Simulation summary

compound  method  volume per atom [Å³ per atom]
Heusler Co2FeSi  MACE-MPA-0 (machine-learned potential)  11.1